First-principles data

crystal  symmetry  system  theory  result
Cu2AlBSe4  I-4  Si on Al's site, in the growth that favours it most  r2SCAN with HSE06 band edges  formation energy E_f of the defect with charge +1 for a Fermi level at the top of the valence band 0.19 eV; formation energy E_f of the defect with charge 0 for a Fermi level at the top of the valence band 1.99 eV; formation energy E_f of the defect with charge -1 for a Fermi level at the top of the valence band 3.47 eV; formation energy E_f of the defect with charge -2 for a Fermi level at the top of the valence band 6.28 eV; formation energy E_f of the defect with charge -3 for a Fermi level at the top of the valence band 8.59 eV
ordered Mg0.5Zn0.5Hf0.5Zr0.5  P4mm  Ta dopant on a Hf site (TaHf), site fraction 1/8  HSE06  ΔE_sub 0.9 eV